First-principles data

compound & symmetry & method & volume dependence of the magnetic moment, ∂ln m/∂ln V & bulk modulus [GPa] \\
\hline
Rb3Ce2SnS6 & C2/m, no. 12 & r2SCAN+rVV10 & 0.27 & 42.8 \\